{"formula": "YIn4Cl7", "sg": "C2/m", "xc": "r2SCAN+rVV10", "hull distance [meV per atom]": 50, "cohesive energy E_c [eV atom⁻¹]": 3.55, "calculated density [g/cm3]": 3.74}
{"formula": "C7H13Br3OTe", "sg": "P-1, No. 2", "xc": "r2SCAN+rVV10", "hull distance [meV per atom]": 144, "cohesive energy E_c [eV atom⁻¹]": 3.96, "calculated density [g/cm3]": 2.62, "formation energy with SOC [eV atom⁻¹]": -0.190}
{"formula": "Rb3Y3PuO8", "sg": "R-3m, No. 166", "xc": "r2SCAN+U", "hull distance [meV per atom]": 33, "calculated density [g/cm3]": 5.38}
{"formula": "NiCl2F2", "sg": "P4/mbm, No. 127", "xc": "r2SCAN+U+rVV10", "hull distance [meV per atom]": 292, "calculated density [g/cm3]": 3.31}
{"formula": "Cs2CdZnF6", "sg": "Fm-3m, No. 225", "xc": "DFT-r2SCAN", "hull distance [meV per atom]": 7, "cohesive energy E_c [eV atom⁻¹]": 3.67, "calculated density [g/cm3]": 5.68}
{"formula": "NaMgIn2Br5", "sg": "Cmc2_1, No. 36", "xc": "r2SCAN+rVV10", "hull distance [meV per atom]": 67, "cohesive energy E_c [eV atom⁻¹]": 2.97, "calculated density [g/cm3]": 4.13}
{"formula": "Ba4CoTaO8", "sg": "Cmmm", "xc": "r2SCAN+U", "hull distance [meV per atom]": 0.0, "calculated density [g/cm3]": 6.87, "formation energy with SOC [eV atom⁻¹]": -2.890}
{"formula": "KNiInF6", "sg": "P-31c, No. 163", "xc": "r2SCAN+U", "hull distance [meV per atom]": 28, "calculated density [g/cm3]": 3.71}
{"formula": "K2NiRh2O6", "sg": "C2/m, No. 12", "xc": "r2SCAN+U", "hull distance [meV per atom]": 14, "calculated density [g/cm3]": 4.99}
{"formula": "C8H8Ag2CoN6O11", "sg": "P-1, No. 2", "xc": "r2SCAN+rVV10", "hull distance [meV per atom]": 182, "cohesive energy E_c [eV atom⁻¹]": 4.86, "calculated density [g/cm3]": 2.94}
{"formula": "Rb2CeU2Se6", "sg": "C2/m, No. 12", "xc": "r2SCAN+rVV10", "hull distance [meV per atom]": 11, "cohesive energy E_c [eV atom⁻¹]": 4.85, "calculated density [g/cm3]": 5.50, "formation energy with SOC [eV atom⁻¹]": -1.735}
{"formula": "LiEuAs2O7", "sg": "P1, No. 1", "xc": "DFT-r2SCAN", "hull distance [meV per atom]": 71, "cohesive energy E_c [eV atom⁻¹]": 4.64, "calculated density [g/cm3]": 4.39}
{"formula": "Tb5Dy3N8", "sg": "R-3m, No. 166", "xc": "DFT-r2SCAN", "remark": "4f levels left out", "hull distance [meV per atom]": 1, "calculated density [g/cm3]": 9.77}
{"formula": "AgNb4O9(AsO4)", "sg": "Cmcm, No. 63", "xc": "DFT-r2SCAN", "hull distance [meV per atom]": 6, "cohesive energy E_c [eV atom⁻¹]": 6.00, "calculated density [g/cm3]": 4.61}
{"formula": "Cu2Mg3(PO4)3", "sg": "C2/c, No. 15", "xc": "r2SCAN+U", "hull distance [meV per atom]": 0.0, "calculated density [g/cm3]": 3.70}
{"formula": "TaNbO5", "sg": "Cc, No. 9", "xc": "DFT-r2SCAN", "hull distance [meV per atom]": 50, "cohesive energy E_c [eV atom⁻¹]": 7.03, "calculated density [g/cm3]": 6.45, "formation energy with SOC [eV atom⁻¹]": -2.939}